DFT results

According to r²SCAN, Sr$_3$WO$_6$ (P2$_1$/c, No. 14) has a volume of the unit cell of 295.2 Å³ and a number of atoms in the cell of 20. According to SevenNet-0 (machine-learned potential), AlAg (R-3m) has a unit cell volume (hexagonal axes, 6 atoms) of 101.7 Å³. According to r²SCAN, Sr$_3$CaTa$_2$O$_9$ (P2$_1$/c, No. 14) has a unit cell volume (Z = 4) of 823.8 Å³. According to MACE-MPA-0 (machine-learned potential), La$_3$PdGa$_3$Ge$_2$ (P$\bar{6}$2m, No. 189) has a conventional cell volume of 205.6 Å³ and a number of atoms in the cell of 9. According to GFN1-xTB (tight binding), W (Pm$\bar{3}$n, No. 223) has a unit cell volume (8 atoms) of 141.7 Å³. According to HSE03, La$_6$C$_2$SnSb (Fm$\bar{3}$m, No. 225) has a conventional cell volume (Z = 4) of 1124 Å³. At the r²SCAN+U level, CsAcCoO4 (P21/m) shows a unit cell volume of 283.9 Å³ and a number of formula units Z of 2. According to rMS-RPBEl, Al5Sb3Te3 (Pmm2) has a conventional cell volume (11 atoms) of 352.9 Å³ and a volume per atom of 32.09 Å³. At the vdW-DF level, Cs$_2$Ca$_2$AsSb (P4mm, No. 99) shows a volume of the unit cell of 251.1 Å³ and a number of formula units Z of 1. At the LDA level, Sc$_6$Sn$_2$C (Fm$\bar{3}$m, No. 225) shows a cell volume of 692.7 Å³ and a number of atoms in the cell of 36. According to LDA, Ga$_2$AlAsSe$_2$S (Cm, No. 8) has a unit cell volume of 320.5 Å³ and a number of formula units Z of 2. At the HSE06 level, YGaSe$_2$ (R3m, No. 160) shows a cell volume V (hexagonal axes, 12 atoms) of 318.7 Å³.